Ba2TbOsO6 (Fm-3m); r²SCAN; magnitude of the Os spin magnetic moment with spin-orbit coupling, excluding 4f moments 1.30 μB